DFT results

crystal, space group, theory, valence-band effective DOS at 300 K [cm⁻³], energy offset ΔE to the next same-spin valence band [eV], energy separation between the spin-up and spin-down valence-band maxima [eV]
C6H12Cl2CuN4O4, P21/c, r2SCAN+rVV10, 1.1e+21, 0.00, 0.37